Calculations on orthorhombic ZnGeP2 (Aem2, no. 39) with r²SCAN yield a volume of the unit cell of 638.6 Å³ and a number of atoms in the cell of 32.

Calculations on rhombohedral Bi2CaSiO6 (R3, no. 146) with r²SCAN yield a volume of the unit cell (hexagonal axes) of 382.8 Å³ and a number of atoms in the cell of 30.

Calculations on rhombohedral InB2Al4N7 (R3m, no. 160) with r²SCAN yield a volume of the unit cell (hexagonal axes, Z = 3) of 412.2 Å³.

Calculations on tetragonal Ga5AsSb4 (P4/mmm, no. 123) with DFT-LDA yield a volume of the unit cell (10 atoms) of 210.1 Å³ and a volume per atom of 21.01 Å³.

Calculations on hexagonal Ti4GeSi (P-6m2, no. 187) with PET-OMat-S (machine-learned potential) yield a volume of the unit cell of 92.81 Å³ and a number of formula units Z of 1.

With PET-OMat-S (machine-learned potential), we obtain for Hg2In (I4/mmm) a volume of the unit cell of 161.1 Å³, a number of formula units Z of 2 and a volume per atom of 26.85 Å³.

Calculations on cubic GaHgRhIr (F-43m, no. 216) with r²SCAN yield a volume of the unit cell of 246.0 Å³ and a number of formula units Z of 4.

With GGA-PBE, we obtain for hexagonal AuCNS (P63mc, no. 186) a volume of the unit cell (8 atoms) of 176.8 Å³ and a volume per atom of 22.11 Å³.

With HSE, we obtain for tetragonal Cd4Hg2Rb2Te7 (P42nm, no. 102) a volume of the unit cell of 1119 Å³ and a number of atoms in the cell of 30.

With AM05, we obtain for delafossite CuGaO2 (R-3m) a volume of the unit cell (hexagonal axes) of 131.6 Å³ and a number of formula units Z of 3.

With r²SCAN+D3(BJ), we obtain for trigonal Nb4TeS7 (P3m1, no. 156) a volume of the unit cell of 245.6 Å³ and a number of atoms in the cell of 12.

Calculations on rhombohedral YSbO3 (R3m, no. 160) with HSE yield a volume of the unit cell (hexagonal axes) of 266.5 Å³ and a number of atoms in the cell of 15.